Compound; Space group; System; Theory; Remark; Surface ionization potential [eV]
monoclinic barium calcium uranium oxide (Ba2CaUO6); #14; (0 1 0) face, 9.1 Å thin film; DFT-LDA; -; 5.0
monoclinic cesium neodymium tetraphosphate; #4; (1 0 0) face, top layer O, then O and P, from the bulk band edges; HSE06 hybrid DFT; 4f levels left out; 9.3